First-principles data

Formula & Symmetry & Functional & Result \\
\hline
triclinic InGaAl2P4 & No. 1 & GGA-PBEsol & unit cell volume 344.0 Å³; number of formula units Z 2 \\
LaYSi2O7 & C2 & r²SCAN & unit cell volume 302.3 Å³; number of atoms in the cell 22 \\
rhombohedral Li2BeSi & No. 166 & GGA-PBEsol & unit cell volume (hexagonal axes, 24 atoms) 324.0 Å³; volume per atom 13.50 Å³ \\
Ca2GaSnN3 & P-1 & r²SCAN & unit cell volume (14 atoms) 208.2 Å³; volume per atom 14.87 Å³ \\
monoclinic ScInAl2O6 & No. 8 & GGA-PBEsol & unit cell volume (20 atoms) 230.8 Å³; volume per atom 11.54 Å³ \\
monoclinic SnMoS4 & No. 8 & rVV10 & unit cell volume (Z = 2) 256.9 Å³; volume per atom 21.41 Å³ \\
Mg3CdO4 & C2/m & MACE-MPA-0 (machine-learned potential) & unit cell volume 170.8 Å³; number of atoms in the cell 16; volume per atom 10.68 Å³ \\
tetragonal In4CN2O & No. 121 & PET-OMAD-S (machine-learned potential) & unit cell volume (16 atoms) 255.0 Å³ \\
PdNb2S6 & C2/m & optB88-vdW & unit cell volume (Z = 2) 356.5 Å³ \\
distorted-rutile niobium dioxide & No. 88 & HSE & unit cell volume (Z = 32) 1116 Å³ \\
monoclinic InGa3N3As & No. 8 & r²SCAN & unit cell volume 239.7 Å³; number of atoms in the cell 16 \\
rhombohedral HfTa2WC4 & No. 160 & MACE-MPA-0 (machine-learned potential) & unit cell volume (hexagonal axes, 48 atoms) 538.4 Å³; volume per atom 11.22 Å³ \\
orthorhombic NaAuS & No. 68 & r²SCAN & unit cell volume 2208 Å³; number of formula units Z 32; volume per atom 23.00 Å³ \\
monoclinic Y6SbAs3Se2 & No. 5 & r²SCAN & unit cell volume (Z = 2) 607.1 Å³ \\
orthorhombic TiRuAs & No. 46 & r²SCAN & unit cell volume (36 atoms) 533.9 Å³ \\
monoclinic Bi2Sb4SeTe8 & No. 8 & PET-OMat-S+D3(BJ) (machine-learned potential) & unit cell volume (30 atoms) 960.7 Å³ \\